{"formula": "CTe2", "sg": "Cmce, #64", "case": "at 3 GPa", "xc": "HSE06+D3(BJ)", "electronic DOS in a window of about ±0.2 eV centered on the Fermi energy [states/eV per atom]": 0.062}
{"formula": "Ti2MnIr2PdAl2", "sg": "P-4m2", "xc": "DFT-r2SCAN", "lattice parameter a [Å]": 4.248, "c-axis lattice parameter [Å]": 6.165, "density ρ [g/cm^3]": 10.38, "mean NN distance [Å]": 2.598, "minimum first-shell coordination distance d_min of Al [Å]": 2.604, "longest Al bond length in the first coordination shell [Å]": 3.209}
{"formula": "Ba3SnTe5", "sg": "P63, #173", "xc": "r2SCAN+rVV10", "remark": "the magnetic order is undecided", "site magnetic moment (max.) [Bohr magnetons]": 0.06, "μ_0M [T]": 0.01, "abs(P(E_F)) [%]": 57}
{"formula": "RbGeH3", "sg": "P21/m, #11", "xc": "HISS", "B_0 [GPa]": 11}
{"formula": "ZrCoIn", "sg": "P-62m, #189", "xc": "DFT-r2SCAN", "formation enthalpy [eV atom⁻¹]": -0.3}
{"formula": "ScCr3O9", "sg": "Cc", "xc": "r2SCAN+U", "paramagnetic Curie temperature θ_p [K]": 140}
{"formula": "Sr2UVS6", "sg": "P-1, #2", "xc": "DFT-HSE06", "calculated smallest valence-to-conduction band separation at the same k-point [eV]": 1.85}
{"formula": "CoSc7I12", "sg": "R-3", "case": "(11-20) surface, ending in I over I, I and Sc", "xc": "r2SCAN+rVV10", "perpendicular relaxation of the outermost iodine atoms away from the slab's central plane [Å]": -0.06}
{"formula": "Sr2AgAu3As4", "sg": "P-4m2, #115", "xc": "DFT-r2SCAN", "mean interband ε″ (800–2500 nm)": 18}
{"formula": "C10H10Br6CuN2", "sg": "P-1, #2", "xc": "r2SCAN+rVV10", "2p orbital population per N atom (occupied states)": 3.2, "occupied N 2p band center relative to the valence band maximum [eV]": -7.27, "1s orbital population per H atom (occupied states)": 0.6, "occupied H 1s band center relative to the valence band maximum [eV]": -6.64, "3d orbital population per Cu atom (occupied states)": 9.4, "occupied Cu 3d band center relative to the valence band maximum [eV]": -1.89}
{"formula": "CsZnPdF5", "sg": "Imma, #74", "xc": "r2SCAN shifted to the HSE06 gap", "RI at 589 nm (along a)": 1.61, "RI at 589 nm (along b)": 1.66, "refractive index along the c axis at 589 nm": 1.66}
{"formula": "VOCl", "sg": "Pmmn, #59", "case": "at 600 K", "xc": "r2SCAN+U+rVV10", "phonon frequency below which 50% of the heat is carried [cm-1]": 75, "phonon frequency below which 90% of the heat is carried [cm-1]": 388}
{"formula": "LaYCu2O2Te2", "sg": "P4mm", "case": "neutral Cu vacancy, Cu-rich", "xc": "DFT-r2SCAN", "unrelaxed E_form [eV]": -0.12}
{"formula": "β-Al0.75In0.25GaO3/β-Al1.5Ga0.5O3 on β-Al0.5Ga1.5O3(010)", "xc": "a dielectric-dependent hybrid + SOC", "band offset CBM(β-Al1.5Ga0.5O3) − CBM(β-Al0.75In0.25GaO3) [eV]": 0.988, "calculated energy gap of β-Al0.75In0.25GaO3 [eV]": 5.61, "calculated energy gap of β-Al1.5Ga0.5O3 [eV]": 6.78}
{"formula": "ScIr2", "sg": "Cmmm, #65", "xc": "DFT-r2SCAN", "density ρ [g/cm^3]": 15.20, "E_compound − E_competing phases [meV atom⁻¹]": 124, "cohesive energy of the solid [eV atom⁻¹]": 6.82, "DOS at E_F [per eV per atom]": 0.83}
{"formula": "RbLiPuCl6", "sg": "P-31c", "xc": "r2SCAN+U", "magnetic moment [μ_B/atom]": 0.4}
{"formula": "Cs2EuTa6Cl18", "sg": "R-3, #148", "xc": "r2SCAN+rVV10", "absolute local spin moment on Eu including SOC [Bohr magnetons]": 6.77, "net spin magnetic moment including spin–orbit interaction [μB per formula unit]": 6.93}
{"formula": "rhombohedral Ga2O3(01-12) covered by Ta3N5(110)", "xc": "r2SCAN+rVV10 with HSE06 band edges", "band offset VBM(Ta3N5) − VBM(Ga2O3) [eV]": 2.08, "band offset CBM(Ta3N5) − CBM(Ga2O3) [eV]": -0.32}
{"formula": "ScAs(100)/Bi2GeO5(110) junction, fit 2", "xc": "r2SCAN+rVV10", "remark": "this method failed a lab check: work of separation", "work per unit area to separate the interface into two free surfaces [J/m^2]": 0.855}
{"formula": "Ga3PAs2", "sg": "I-4m2, #119", "xc": "MS1", "average volume per atom [Å3/atom]": 22}
{"formula": "Ca2YHfBi4", "sg": "P2/m, #10", "xc": "r2SCAN+rVV10", "R at λ = 450 nm [%]": 31, "R at λ = 550 nm [%]": 34, "R at λ = 633 nm [%]": 42, "R at λ = 650 nm [%]": 44}
{"formula": "SrZnOTe", "sg": "P63mc", "xc": "DFT-r2SCAN", "α_e": 0.924, "binding energy of the electron polaron [meV]": 31, "polaron-renormalized electron effective mass [mₑ]": 0.26, "Fröhlich polaron coupling constant for holes": 1.63, "binding energy of the hole polaron [meV]": 54, "hole polaron effective mass [mₑ]": 1.1}
{"formula": "cubic NbC", "case": "Y-for-Nb substitution, 1 in 27", "xc": "DFT (LDA)", "electronic DOS in a window of about ±0.4 eV centered on the Fermi energy [states/eV per atom]": 0.372}
{"formula": "cubic Laves phase HfCr2", "xc": "DFT-HSE06", "electronic DOS in a window of about ±0.4 eV centered on the Fermi energy [states/eV per atom]": 0.449, "Voigt–Reuss–Hill shear modulus [GPa]": 67.19, "modulus of elasticity (Hill average) [GPa]": 182.4, "elastic constant C11 [GPa]": 283.3, "elastic constant C12 [GPa]": 178.2, "elastic constant C44 [GPa]": 79.19}